Computed values

r²SCAN+rVV10 run on ErLaTe3 (space group No. 63) finished: principal EFG component Vzz at the La site = -5.99 ×10²¹ V/m², asymmetry parameter of the electric field gradient at La = 0.54, magnitude of the La quadrupole coupling constant = 29.8 MHz, highest-frequency La NQR line = 6.20 MHz
r²SCAN+rVV10 run on Cd4TeSe3 (space group Pmm2) finished: principal EFG component Vzz at the Te site = -6.13 ×10²¹ V/m², asymmetry parameter of the electric field gradient at Te = 0.70
r2SCAN run on CuHoSb2 (space group No. 129) finished: principal EFG component Vzz at the Cu site = 0.10 ×10²¹ V/m², asymmetry parameter of the electric field gradient at Cu = 0.00, magnitude of the Cu quadrupole coupling constant = 0.545 MHz, highest-frequency Cu NQR line = 0.273 MHz
r²SCAN+U run on Cl5RbU (space group No. 15) finished: principal EFG component Vzz at the Rb site = -1.03 ×10²¹ V/m², asymmetry parameter of the electric field gradient at Rb = 0.75, magnitude of the Rb quadrupole coupling constant = 3.34 MHz, highest-frequency Rb NQR line = 1.82 MHz
r2SCAN run on P3Pd6Sr2 (space group No. 189) finished: principal EFG component Vzz at the Sr site = 1.78 ×10²¹ V/m², asymmetry parameter of the electric field gradient at Sr = 0.00, magnitude of the Sr quadrupole coupling constant = 13.1 MHz, highest-frequency Sr NQR line = 2.18 MHz, principal EFG component Vzz at the P site = -1.15 ×10²¹ V/m², asymmetry parameter of the electric field gradient at P = 0.18
r2SCAN run on SbTiZr (space group No. 129) finished: principal EFG component Vzz at the Zr site = -5.11 ×10²¹ V/m², asymmetry parameter of the electric field gradient at Zr = 0.05, magnitude of the Zr quadrupole coupling constant = 21.7 MHz, highest-frequency Zr NQR line = 6.52 MHz, principal EFG component Vzz at the Ti site = 1.42 ×10²¹ V/m², asymmetry parameter of the electric field gradient at Ti = 0.15
r2SCAN run on BaTh2NpN5 (space group Immm) finished: principal EFG component Vzz at the Ba site = 6.71 ×10²¹ V/m², asymmetry parameter of the electric field gradient at Ba = 0.83, magnitude of the Ba quadrupole coupling constant = 38.3 MHz, highest-frequency Ba NQR line = 21.2 MHz, principal EFG component Vzz at the Th site = 18.7 ×10²¹ V/m², asymmetry parameter of the electric field gradient at Th = 0.97
r²SCAN+U run on NaFeO2 (sodium ferrite) (space group No. 33) finished: principal EFG component Vzz at the Na site = -0.67 ×10²¹ V/m², asymmetry parameter of the electric field gradient at Na = 0.46, magnitude of the Na quadrupole coupling constant = 1.69 MHz, highest-frequency Na NQR line = 0.876 MHz, principal EFG component Vzz at the Fe site = 0.69 ×10²¹ V/m², asymmetry parameter of the electric field gradient at Fe = 0.84
r2SCAN run on AsPtS (space group No. 198) finished: principal EFG component Vzz at the As site = 18.0 ×10²¹ V/m², asymmetry parameter of the electric field gradient at As = 0.00, magnitude of the As quadrupole coupling constant = 135 MHz, highest-frequency As NQR line = 67.6 MHz, principal EFG component Vzz at the S site = 4.65 ×10²¹ V/m², asymmetry parameter of the electric field gradient at S = 0.00
r2SCAN run on C2NiPr (space group No. 38) finished: principal EFG component Vzz at the Ni site = 2.33 ×10²¹ V/m², asymmetry parameter of the electric field gradient at Ni = 0.19, magnitude of the Ni quadrupole coupling constant = 9.13 MHz, highest-frequency Ni NQR line = 4.59 MHz, principal EFG component Vzz at the C site = -3.41 ×10²¹ V/m², asymmetry parameter of the electric field gradient at C = 0.31
r²SCAN+rVV10 run on KLaPo2 (space group No. 166) finished: principal EFG component Vzz at the K site = -0.52 ×10²¹ V/m², asymmetry parameter of the electric field gradient at K = 0.00, magnitude of the K quadrupole coupling constant = 0.756 MHz, highest-frequency K NQR line = 0.378 MHz, principal EFG component Vzz at the La site = 1.09 ×10²¹ V/m², asymmetry parameter of the electric field gradient at La = 0.00
r2SCAN run on Sc2CrMn3 (space group C2) finished: principal EFG component Vzz at the Sc site = 0.70 ×10²¹ V/m², asymmetry parameter of the electric field gradient at Sc = 0.69, magnitude of the Sc quadrupole coupling constant = 3.75 MHz, highest-frequency Sc NQR line = 0.762 MHz, principal EFG component Vzz at the Cr site = -2.07 ×10²¹ V/m², asymmetry parameter of the electric field gradient at Cr = 0.09
r²SCAN+U run on LuVF7 (space group P21/m) finished: principal EFG component Vzz at the Lu site = 13.9 ×10²¹ V/m², asymmetry parameter of the electric field gradient at Lu = 0.57, magnitude of the Lu quadrupole coupling constant = 1172 MHz, highest-frequency Lu NQR line = 243 MHz, principal EFG component Vzz at the V site = 6.23 ×10²¹ V/m², asymmetry parameter of the electric field gradient at V = 0.01
r2SCAN run on brannerite-type zinc metavanadate (space group No. 12) finished: principal EFG component Vzz at the Zn site = -8.20 ×10²¹ V/m², asymmetry parameter of the electric field gradient at Zn = 0.49, magnitude of the Zn quadrupole coupling constant = 24.2 MHz, highest-frequency Zn NQR line = 6.95 MHz, principal EFG component Vzz at the V site = 5.19 ×10²¹ V/m², asymmetry parameter of the electric field gradient at V = 0.43
r2SCAN run on CuLa3Pt (space group No. 2) finished: principal EFG component Vzz at the Cu site = 6.67 ×10²¹ V/m², asymmetry parameter of the electric field gradient at Cu = 0.64, magnitude of the Cu quadrupole coupling constant = 35.5 MHz, highest-frequency Cu NQR line = 18.9 MHz
r2SCAN run on O6Pd2Rb3 (space group No. 148) finished: principal EFG component Vzz at the Rb site = -6.15 ×10²¹ V/m², asymmetry parameter of the electric field gradient at Rb = 0.95, magnitude of the Rb quadrupole coupling constant = 19.8 MHz, highest-frequency Rb NQR line = 11.3 MHz
r²SCAN+U+rVV10 run on BiCl6FrMn (space group No. 149) finished: principal EFG component Vzz at the Mn site = -0.33 ×10²¹ V/m², asymmetry parameter of the electric field gradient at Mn = 0.00, magnitude of the Mn quadrupole coupling constant = 2.64 MHz, highest-frequency Mn NQR line = 0.791 MHz, principal EFG component Vzz at the Cl site = -7.48 ×10²¹ V/m², asymmetry parameter of the electric field gradient at Cl = 0.88
r2SCAN run on PtSiY (space group No. 62) finished: principal EFG component Vzz at the Y site = 0.67 ×10²¹ V/m², asymmetry parameter of the electric field gradient at Y = 0.10, principal EFG component Vzz at the Si site = 2.62 ×10²¹ V/m², asymmetry parameter of the electric field gradient at Si = 0.15
r2SCAN run on CaLa8Ir4 (space group C2/m) finished: principal EFG component Vzz at the Ca site = 1.07 ×10²¹ V/m², asymmetry parameter of the electric field gradient at Ca = 0.58, magnitude of the Ca quadrupole coupling constant = 1.05 MHz, highest-frequency Ca NQR line = 0.218 MHz
r²SCAN+U+rVV10 run on C4H12Cu3Mo2N2O10 (space group No. 2) finished: principal EFG component Vzz at the N site = -5.40 ×10²¹ V/m², asymmetry parameter of the electric field gradient at N = 0.36, magnitude of the N quadrupole coupling constant = 2.67 MHz, highest-frequency N NQR line = 2.24 MHz, principal EFG component Vzz at the Mo site = 7.12 ×10²¹ V/m², asymmetry parameter of the electric field gradient at Mo = 0.30
r2SCAN run on GaIn3Sr2 (space group No. 8) finished: principal EFG component Vzz at the Ga site = -1.40 ×10²¹ V/m², asymmetry parameter of the electric field gradient at Ga = 0.34, magnitude of the Ga quadrupole coupling constant = 5.78 MHz, highest-frequency Ga NQR line = 2.94 MHz
r²SCAN+rVV10 run on K2P2Rb2Zn (space group No. 166) finished: principal EFG component Vzz at the Rb site = -0.032 ×10²¹ V/m², asymmetry parameter of the electric field gradient at Rb = 0.00, magnitude of the Rb quadrupole coupling constant = 0.102 MHz, highest-frequency Rb NQR line = 0.051 MHz, principal EFG component Vzz at the K site = 3.24 ×10²¹ V/m², asymmetry parameter of the electric field gradient at K = 0.00
r2SCAN run on Hf2FeAl (space group P4/mmm) finished: principal EFG component Vzz at the Al site = -0.89 ×10²¹ V/m², asymmetry parameter of the electric field gradient at Al = 0.00, magnitude of the Al quadrupole coupling constant = 3.14 MHz, highest-frequency Al NQR line = 0.942 MHz
r²SCAN+U run on CeK2MnO4 (space group No. 10) finished: principal EFG component Vzz at the Mn site = 3.03 ×10²¹ V/m², asymmetry parameter of the electric field gradient at Mn = 0.42, magnitude of the Mn quadrupole coupling constant = 24.2 MHz, highest-frequency Mn NQR line = 7.02 MHz
r2SCAN run on Ag2MgZn3 (space group No. 69) finished: principal EFG component Vzz at the Mg site = 0.58 ×10²¹ V/m², asymmetry parameter of the electric field gradient at Mg = 0.42, magnitude of the Mg quadrupole coupling constant = 2.77 MHz, highest-frequency Mg NQR line = 0.804 MHz
r²SCAN+rVV10 run on CdCl5CsRb2 (space group No. 140) finished: principal EFG component Vzz at the Cs site = -3.51 ×10²¹ V/m², asymmetry parameter of the electric field gradient at Cs = 0.00, magnitude of the Cs quadrupole coupling constant = 0.291 MHz, highest-frequency Cs NQR line = 0.062 MHz, principal EFG component Vzz at the Rb site = -4.12 ×10²¹ V/m², asymmetry parameter of the electric field gradient at Rb = 0.09
r2SCAN run on BIr6Ti2 (space group No. 123) finished: principal EFG component Vzz at the Ti site = -0.14 ×10²¹ V/m², asymmetry parameter of the electric field gradient at Ti = 0.00, magnitude of the Ti quadrupole coupling constant = 0.813 MHz, highest-frequency Ti NQR line = 0.174 MHz, principal EFG component Vzz at the B site = 0.00 ×10²¹ V/m²
r2SCAN run on Nb2Si2Y (space group No. 139) finished: principal EFG component Vzz at the Y site = -6.41 ×10²¹ V/m², asymmetry parameter of the electric field gradient at Y = 0.00, principal EFG component Vzz at the Nb site = 2.12 ×10²¹ V/m², asymmetry parameter of the electric field gradient at Nb = 0.00, magnitude of the Nb quadrupole coupling constant = 16.4 MHz, highest-frequency Nb NQR line = 2.74 MHz
r²SCAN+rVV10 run on Ba2AgTe4 (space group P-4m2) finished: principal EFG component Vzz at the Ag site = 2.09 ×10²¹ V/m², asymmetry parameter of the electric field gradient at Ag = 0.00, principal EFG component Vzz at the Ba site = 4.35 ×10²¹ V/m², asymmetry parameter of the electric field gradient at Ba = 0.66, magnitude of the Ba quadrupole coupling constant = 24.8 MHz, highest-frequency Ba NQR line = 13.3 MHz
r2SCAN run on GeHf2V3 (space group No. 194) finished: principal EFG component Vzz at the Hf site = -14.5 ×10²¹ V/m², asymmetry parameter of the electric field gradient at Hf = 0.07, magnitude of the Hf quadrupole coupling constant = 1181 MHz, highest-frequency Hf NQR line = 253 MHz, principal EFG component Vzz at the V site = -3.63 ×10²¹ V/m², asymmetry parameter of the electric field gradient at V = 0.45
r2SCAN run on CN2O2V2 (space group No. 164) finished: principal EFG component Vzz at the V site = 3.29 ×10²¹ V/m², asymmetry parameter of the electric field gradient at V = 0.00, magnitude of the V quadrupole coupling constant = 4.14 MHz, highest-frequency V NQR line = 0.886 MHz, principal EFG component Vzz at the C site = -3.96 ×10²¹ V/m², asymmetry parameter of the electric field gradient at C = 0.00
r2SCAN run on EuNb2O6 (space group Pnma) finished: principal EFG component Vzz at the Eu site = 12.5 ×10²¹ V/m², asymmetry parameter of the electric field gradient at Eu = 0.04, magnitude of the Eu quadrupole coupling constant = 274 MHz, highest-frequency Eu NQR line = 82.1 MHz, principal EFG component Vzz at the Nb site = -5.42 ×10²¹ V/m², asymmetry parameter of the electric field gradient at Nb = 0.69